DFT results

According to r²SCAN, Ba2BiScO6 (Fm-3m, cubic) has an energy above the convex hull of 0.0 meV atom⁻¹, an energy of cohesion of 5.42 eV atom⁻¹, a ρ_calc of 7.04 g/cc and a formation energy per atom including spin-orbit coupling of -2.630 eV atom⁻¹.
According to r2SCAN+rVV10, Sr4As2Te (Fd-3m, cubic) (at a temperature of 300 K) has a phonon thermal conductivity of 2.1 W/m·K, a κ_lat without phonon-isotope scattering of 2.1 W/m·K, a lattice thermal conductivity κL for 100 nm grains of 1.5 W/m·K, a lattice component of thermal diffusivity of 2.2 mm²/s, a volumetric heat capacity at constant volume of 0.98 MJ/(m³ K) and a heat-capacity-weighted relative anharmonic linewidth (% of phonon frequency) of 1.4.
At the r²SCAN level, Bi2MgHfO6 (R3) shows an ε(0) of 35.6.
At the r2SCAN + spin-orbit coupling level, holes in SnB2O3F2 (P31m, trigonal) shows a (PF/τ)_max (300 K, abs(S) ≥ 100 μV/K) of 13 ×10¹⁰ W/(m K² s).
At the r²SCAN level, LaAg6F12 (R-3) shows a hole eff. mass (ab plane) of 3.0 m_0 and a c-axis hole effective mass of 10 m_0.
According to r²SCAN, IrBiO4 (C2/c, monoclinic) has an E_form of -1.04 eV atom⁻¹.
According to r²SCAN, Y2PtGa3 (Cm, monoclinic) has a maximum ρλ over the transport axes of 31.0 ×10⁻¹⁶ Ω m².
According to r²SCAN, the v(O)[0] defect in Sm3Si2O6Cl5 (C2/m, monoclinic) (4i site at (0.05, 0, 0.19), O-rich conditions) has a formation energy of 5.45 eV.